DFT results

We ran HSE06+SOC on hole-type charge carriers in ordered Mg₀.₅Hg₀.₅Se [P3m1] and found that its peak relaxation-time-normalized power factor at 300 K is 5.5 ×10¹⁰ W/(m K² s), its peak relaxation-time-normalized power factor at 600 K is 17 ×10¹⁰ W/(m K² s) and its peak relaxation-time-normalized power factor at 900 K is 32 ×10¹⁰ W/(m K² s).